First-principles data

KAu(IO$_3$)$_4$ in C2, antisite K on the Au sublattice, μ$_i$ fixed by the host's decomposition phases
functional: r2SCAN with HSE06 band edges
defect formation enthalpy with the Fermi energy at midgap: 2.52 eV

TlSbF$_6$ in R$\bar{3}$m, +4.5% shear, axes [1$\bar{1}$00] and [11$\bar{2}$0]
functional: r²SCAN
E$_{strain}$: 1.101 meV per atom
shear stress: 0.477 GPa